Calculated properties

Task: estimate the G₀W₀@r²SCAN (with r²SCAN's spin-orbit coupling added) result for Bi8Mo7Se14S12 (space group P1).
Answer: computed G0W0+SOC direct band gap 0.22 eV and computed energy difference between the lowest direct and fundamental quasiparticle gaps (G₀W₀ including spin–orbit coupling) 0.00 eV

Q: What does G₀W₀@r²SCAN (with r²SCAN's spin-orbit coupling added) give for BiGaTeO6 (space group P312)?
A: The computed G0W0+SOC direct band gap is 3.68 eV and the computed energy difference between the lowest direct and fundamental quasiparticle gaps (G₀W₀ including spin–orbit coupling) is 0.03 eV.

Task: estimate the G₀W₀@r²SCAN result for K6Ti2O7 (space group P2_1/c).
Answer: computed G0W0+SOC direct band gap 5.98 eV and computed energy difference between the lowest direct and fundamental quasiparticle gaps (G₀W₀ including spin–orbit coupling) 0.03 eV

Task: estimate the G₀W₀@r²SCAN (with r²SCAN's spin-orbit coupling added) result for Li2HgSnSe4 (space group I-42m).
Answer: computed G0W0+SOC direct band gap 2.03 eV and computed energy difference between the lowest direct and fundamental quasiparticle gaps (G₀W₀ including spin–orbit coupling) 0.00 eV

Q: What does G₀W₀@r²SCAN (with r²SCAN's spin-orbit coupling added) give for PbSn3O8 (space group Immm)?
A: The computed G0W0+SOC direct band gap is 2.24 eV and the computed energy difference between the lowest direct and fundamental quasiparticle gaps (G₀W₀ including spin–orbit coupling) is 0.00 eV.

Q: What does G₀W₀@r²SCAN (with r²SCAN's spin-orbit coupling added) give for α-cristobalite GaPO4?
A: The computed G0W0+SOC direct band gap is 8.38 eV and the computed energy difference between the lowest direct and fundamental quasiparticle gaps (G₀W₀ including spin–orbit coupling) is 0.00 eV.

Q: What does G₀W₀@r²SCAN give for C18S2F10 (space group P-1)?
A: The computed G0W0+SOC direct band gap is 4.05 eV and the computed energy difference between the lowest direct and fundamental quasiparticle gaps (G₀W₀ including spin–orbit coupling) is 0.00 eV.